1. Tl3In2I5 [C2/m]: PET-OMat-S (machine-learned potential) unit cell volume 891.0 Å³, number of atoms in the cell 20
2. rock-salt RbF [Fm-3m]: r²SCAN+U conventional cell volume (8 atoms) 179.0 Å³
3. SbAl7P2As6 [Pm, #6]: DFT (PBEsol) volume of the unit cell (Z = 1) 368.0 Å³
4. LaIn3Bi2 [C2/c]: PET-OMat-S (machine-learned potential) volume of the conventional unit cell (24 atoms) 716.7 Å³